First-principles data

## ZrTiTe4 (2L)
r2SCAN+rVV10 results
remark: this method failed a lab check: work of separation
work of separation: 0.341 J/m²

## hexagonal GaS (0001) covered by bcc Nb (110)
r2SCAN+rVV10 results
remark: this method failed a lab check: work of separation
work of separation: 1.77 J/m²

## indium monotelluride (R3m, #160), p-type carriers
HSE06 + SOC results
Seebeck coefficient at 600 K (doping 1e+18 per cm³): 445 μV/K
Seebeck coefficient at 600 K (doping 1e+19 per cm³): 253 μV/K
Seebeck coefficient at 600 K (doping 1e+20 per cm³): 99 μV/K

## Zn-Ga-Al compound ZnGa3Al3 (P63/m, #176)
r2SCAN results
interband ε2 (0.5 eV): 384
interband ε2 (0.75 eV): 146
interband ε2 (1 eV): 58
interband ε2 (1.25 eV): 30
interband ε2 (1.5 eV): 17
interband ε2 (2 eV): 6.9

## ordered Hf0.5Zr0.5PS (Imm2, #44)
r2SCAN results
quadrupole coupling size (Zr): 8.43 MHz
highest NQR line (Zr): 2.49 MHz
field gradient Vzz (P): 8.03 ×10²¹ V/m²
field gradient's asymmetry (P): 0.45

## yttrium nickel gallium sulfide (Y3NiGaS7) (P63, #173)
HSE06 results
calculated band gap: 2.87 eV

## Mo-Cr-Al compound MoCrAl (I4mm, #107)
r2SCAN results
interband ε2 (0.5 eV): 24
interband ε2 (0.75 eV): 25
interband ε2 (1 eV): 27
interband ε2 (1.25 eV): 28
interband ε2 (1.5 eV): 29
interband ε2 (2 eV): 29

## calcium tin arsenide (Ca5Sn2As6) (Pbam, #55), vacancy on the tin sublattice
HSE06 results
transition level above valence band (+2/0): 0.42 eV
transition level below conduction band (+2/0): 0.38 eV
transition level above valence band (0/-2): 0.71 eV
transition level below conduction band (0/-2): 0.09 eV

## KSrNb2O6 (P4/mmm)
OFR2 results
density of states within about 0.2 eV of the Fermi level: 0.178 states/eV per atom

## gadolinium aluminate(11-20) (R-3c, #167), 2 O termination above O
r2SCAN results
filled surface states above valence top: 0.32 eV
tensile surface stress averaged over directions: 2.6 N/m

## copper magnesium vanadium oxide (CuMgVO4) (Cmcm, #63), element: V
PBEsol+U+V (U and V by linear response) results
largest moment of an atom by PBEsol+U+V: 0.00 μB

## P3121 AlPO4(10-10) on I4122 CdAs2(110)
r2SCAN+rVV10 results
shortest distance across: 2.14 Å

## interface between Ta0.6Al0.4O2.1 and InGaAs2
r2SCAN with hybrid band edges results
remark: a learned potential made the glass; this method failed its lab check
electron barrier: 2.43 eV
hole barrier: 3.416 eV

## KLiZnTe2 (P3m1)
PBEsol results
lowest optical phonon at the zone centre (negative if imaginary): 49.94 cm⁻¹

## ordered FeRh2In0.5Al0.5 (P4/mmm, #123)
r2SCAN results
states at the Fermi level: 0.41 per eV per atom

## tantalum oxytrifluoride (Cmcm, #63)
r2SCAN+rVV10 results
electron mass within layers: 0.44 m_e
electron density of states mass: 1.9 m_e
effective density of conduction states at 300 K: 6.7e+19 per cm³
distance to the next conduction band: 1.22 eV
hole mass: 1.4 m_e
hole mass within layers: 0.96 m_e

## copper aluminum selenide (CuAl3Se5) (P1, #1)
r2SCAN results
remark: signs depend on the cell's orientation
second-harmonic coefficient (d23): 3.59 pm/V
second-harmonic coefficient (d31): 2.76 pm/V
second-harmonic coefficient (d11): -2.51 pm/V
second-harmonic coefficient (d33): 0.19 pm/V

## hafnium tantalum nitride (Hf3TaN4) (Pmm2, #25)
HSE06 results
density of states within about 0.2 eV of the Fermi level: 0.271 states/eV per atom

## Pt-Ag compound PtAg3 (Pm-3m, #221), (311) surface, 6.0 Å thick
PBEsol results
calculated band gap: 0.00 eV

## lithium calcium silver bromide (LiCa2AgBr6) (R3, #146), uniaxial strain ∥ [1-100]: +3%
sX-LDA results
calculated band gap: 4.36 eV

## MgYPt2 (Fm-3m)
SCAN+rVV10 results
density of states within about 0.2 eV of the Fermi level: 0.463 states/eV per atom
mean Fermi velocity: 8.439 10⁵ m/s

## CsBiSSe (R3m, #160), +1.6% (0001) biaxial strain, out-of-plane dimension fixed
r2SCAN results
calculated smallest direct gap: 1.821 eV

## C12H22O4 (P-1, #2)
r2SCAN + SOC results
valence spin splitting: 0.00 meV
valence spin splitting coefficient α: 0.00 eV Å
conduction spin splitting: 0.00 meV
conduction spin splitting coefficient α: 0.00 eV Å

## aluminum chromium selenide (AlCr4Se8) (F-43m, #216), calculated at 600 K
r2SCAN results
frequency below which heat is carried in 100 nm grains (50%): 47 cm-1
frequency below which heat is carried in 100 nm grains (90%): 113 cm-1

## Sr on CdS (000-1)
r2SCAN with HSE06 band edges results
remark: this method failed a lab check: a barrier's change between two contacts on one III–V crystal; this method failed a lab check: a barrier's change between two nitrides or other such compounds on Si or Ge
electron barrier: -0.527 eV
hole barrier: 2.69 eV

## Sc6As2S(310) (C2/m, #12), As termination above Sc
r2SCAN results
work function: 3.39 eV

## ScSbSe3 (R3m, #160), hydrogen at an interstitial site, under the most favorable growth conditions for the defect
r2SCAN+rVV10 with HSE06 band edges results
remark: further charges may be stable
formation energy with Fermi level in mid gap: 1.61 eV

## Mg-Zr-Rh compound MgZrRh2 (Fm-3m, #225)
r2SCAN results
colour CIELAB (L*): 72
colour CIELAB (a*): -9
colour CIELAB (b*): -1
colour CIELAB (C*): 9

## Na2MgB4N4H20 (I41/a, #88)
r2SCAN results
quadrupole coupling size (Mg): 2.01 MHz
highest NQR line (Mg): 0.604 MHz
field gradient Vzz (B): 0.70 ×10²¹ V/m²
field gradient's asymmetry (B): 0.24
quadrupole coupling size (B): 0.683 MHz
highest NQR line (B): 0.345 MHz

## K-phase YSiO2N (C2/c), F on O's site, site 8f at 0.14 0.15 0.2, in the growth that favours it most
r2SCAN with HSE06 band edges results
remark: further charges may be stable; By its imaginary polar vibration the perfect crystal would distort at 0 K, and these numbers are for the undistorted form
formation energy with Fermi level at valence band top (charge +1): -2.50 eV
formation energy with Fermi level at valence band top (charge 0): 2.34 eV
formation energy with Fermi level at valence band top (charge -1): 5.83 eV

## BaB2Te2S6 (P-1, #2)
r2SCAN+rVV10 shifted to the HSE06 gap results
calculated onset above band gap: 0.08 eV
onset of direct absorption at 10 per μm: 1.42 eV
efficiency of an ideal solar cell 0.5 μm thick by direct absorption: 30.6 %

## copper niobium oxide (Cu9Nb8O24) (C2/m, #12)
r2SCAN results
remark: the magnetic order is undecided
largest atomic moment: 0.07 μB
magnetisation: 0.02 T